monoclinic Cu2Ga2Te3S (C2), O interstitial defect
functional: the study of a defect in HSE06 (with r2SCAN+rVV10's lattice and size correction)
defect's acceptor level by HSE06, above the valence-band top: 1.04 eV
defect's deepest level by HSE06, from the nearer band edge: 0.52 eV